DFT results

Formula & Space group & Case & measured & Method & Remark & Result \\
\hline
Al5P3Se3 & Pmm2 & at 600 K & - & r2SCAN & - & median phonon mean free path for heat conduction 29 nm; median group velocity of heat-carrying phonons 2.6 km s⁻¹; median relaxation time of heat-carrying phonons 12 ps \\
Y2ScIrGa3Ge2 & Amm2 & - & - & N12 & - & mean density of states in a window of roughly ±0.4 eV centred on E_F 0.307 states/eV per atom \\
Cu-Zn-In compound Cu15Zn4In & P4/mmm & - & - & r2SCAN & - & calculated density 8.98 g cm⁻³; energy above the convex hull of competing phases 15 meV atom⁻¹; cohesive energy 3.39 eV atom⁻¹; density of states at the Fermi energy 0.27 per eV per atom \\
BN & Fmm2 & - & BN (phase not stated): band gap 6.4 eV (300 K, indirect) & r²SCAN + SOC & - & r2SCAN+SOC band gap 3.94 eV \\
NaLi3(NH2)4 & I-4 & - & - & r2SCAN & signs depend on the cell's orientation & second-order nonlinear coefficient d14 0.17 pm/V; second-order nonlinear coefficient d31 0.10 pm/V \\
Ag2SiSe3 & P21/c & - & - & PBEsol & - & speed of sound (shear waves, polycrystal) 1.585 km s⁻¹; elastic-constant Debye temperature T_D 185.4 K \\
Co & Fm-3m & - & linear thermal expansion coefficient 12.3 10⁻⁶/K (β (fcc), polycrystal, 293 K, β-phase retained at room temperature) & r2SCAN & - & fraction of the positive contribution to thermal expansion canceled by modes with negative Grüneisen parameters at room temperature (r2SCAN) 0.00 %; mean linear thermal expansion coefficient at room temperature within the full quasi-harmonic approximation (r2SCAN) 8.9 ppm/K; absolute deviation of the average CLTE at room temperature from 21 × 10⁻⁶/K, calculated with r²SCAN 12.5 ppm/K \\
thallium yttrium titanium sulfide Tl2Y2TiS6 & C2/m & - & - & r²SCAN+rVV10 & - & energy spacing of the two uppermost valence bands 0.67 eV \\
alpha-HfNBr & - & - & - & r²SCAN+rVV10 & - & convex hull distance ΔE_hull 22 meV atom⁻¹; cohesive energy 6.25 eV atom⁻¹; calculated density 7.18 g cm⁻³; DFT+SOC formation energy -1.921 eV atom⁻¹ \\
MnHC2O3 & P21/c & - & - & r2SCAN & - & 44 component of the elastic stiffness tensor in Voigt notation 26.9 GPa; 55 component of the elastic stiffness tensor in Voigt notation 8.6 GPa; 66 component of the elastic stiffness tensor in Voigt notation 16.9 GPa; 15 component of the elastic stiffness tensor in Voigt notation 4.3 GPa; 25 component of the elastic stiffness tensor in Voigt notation -0.6 GPa; 35 component of the elastic stiffness tensor in Voigt notation 17.0 GPa \\
non-crystalline Si17C45N23H15 (at.%, 3.127 g/cc) & - & - & - & r²SCAN+rVV10 & a learned potential made the glass; the glass is under strong stress; the alloy has partly unmixed & mean Born effective charge (BEC) on carbon atoms -0.07 e; mean Born effective charge (BEC) on hydrogen atoms 0.10 e; mean Born effective charge (BEC) on nitrogen atoms -2.54 e; mean Born effective charge (BEC) on silicon atoms 3.48 e \\
Ag5Se2S & Imm2 & - & - & r2SCAN & - & g(E_F) 0.49 per eV per atom \\
Ti-Au-Zn compound TiAuZn4 & P6/mmm & - & - & r2SCAN & - & mean atomic volume 15 A^3/atom \\
Rh2Sn5 & C2/c & - & - & r2SCAN & - & ħω_p 3.89 eV; Fermi-surface rms average of v_F 5.42 ×10⁵ m/s; interconnect figure of merit ρλ 19.5 ×10⁻¹⁶ Ω m²; minimum plasma frequency 3.21 eV; largest principal value of ω_p 4.67 eV; ρλ product along the best axis 14.6 ×10⁻¹⁶ Ω m² \\
Sc-Rh-Zn-Ga compound Sc4Rh2ZnGa & R-3m & - & - & r2SCAN & - & g(E_F) 0.46 per eV per atom \\
Y-Rh-Ga compound Y3Rh2Ga & P4/mmm & - & - & r2SCAN & - & lightness (L*) 74; CIE 1976 a* coordinate 3; colour coordinate b* 2; CIELAB chroma C* 4 \\
magnesium cadmium sulfide Mg5CdS6 & C2/m & - & - & r2SCAN & - & c_V(298 K) 0.640 kJ/(kg K) \\
Bi3TeSe3 & P21/m & Sb substituting for Bi (next to 4 Se and 2 Te), 1 in 12 & - & r2SCAN & - & mean density of states in a window of roughly ±0.4 eV centred on E_F 0.282 states/eV per atom \\
Mo2SSe2Te & Pm & - & - & HSE06+D3 & - & unit-cell edge length a 5.673 angstrom; unit-cell edge length b 3.284 angstrom; c-axis lattice parameter 6.884 angstrom; calculated density 6.811 g cm⁻³; mean distance to the closest neighbouring atom 2.478 angstrom; lattice angle β of the conventional cell 104.4 deg \\
a-Co66Si20B14 & - & - & - & r2SCAN & a learned potential made the glass & mass density (ρ) 7.54 g cm⁻³ \\
LiB2C2 & Pnnm & - & - & r2SCAN & - & B_0 111 GPa \\
KBC3F5 & P21/c & - & - & r2SCAN & - & CBM effective mass 7.30 m₀ \\
Pt(NO3)2 & P21/c & - & - & r²SCAN+rVV10 & - & zz component of the N electric-field-gradient tensor in its principal axis system -2.11 ×10²¹ V/m²; EFG asymmetry (N) 0.88; N quadrupolar coupling magnitude 1.04 MHz; highest N NQR frequency 1.01 MHz \\
zirconium hafnium chromium carbide ZrHfCrC & P-6m2 & same cell size and shape as ZrWCrC & - & MS0 & - & net magnetic moment μ 0.2 μB per atom \\
Sr2Cu3O4Br2 & I4/mmm & - & - & r2SCAN & - & Br c-axis RMS displacement at 298 K 0.136 angstrom; u_rms,⊥c(Br, 298 K) 0.112 angstrom \\
La3SbO3 & C2/m & vacancy on the O sublattice, Wyckoff site 4i, x = 0.31, y = 0, z = 0.59 & - & r²SCAN with HSE06 band edges & - & E_ZPL (electron capture, initial charge 0) 0.65 eV; classical barrier for nonradiative electron capture in the 0 charge state 0.00 eV \\
titanium aluminum nitride Ti6Al2N & P-3m1 & - & - & r2SCAN & - & Ti 3d contribution to N(E_F) in states per eV per Ti atom 0.51; Al 3p contribution to N(E_F) in states per eV per Al atom 0.10; N 2p contribution to N(E_F) in states per eV per N atom 0.030 \\
Bi2GeO5 & Pnma & - & - & r2SCAN & - & enthalpy of formation -1.5 eV atom⁻¹ \\
Mg2GaPN4 & Pmn21 & Ga antisite on the N site, site multiplicity 4, Wyckoff letter b, coordinates 0.22, 0.81, 0.09 & - & r²SCAN with HSE06 band edges & further charges may be stable & number of unpaired electrons (q = -2) 0.00 \\
trigonal SrGe2 & - & (10-11) slab & - & r²SCAN+rVV10 & - & surface formation energy 0.8 J m-2 \\
Ag2Cu2Al & Imm2 & - & - & r2SCAN & - & enthalpy of formation 0.0 eV atom⁻¹ \\
Hg2(H4TeO6)(H6TeO6)·2H2O & P-1 & - & - & r²SCAN+rVV10 & - & B_0 22 GPa \\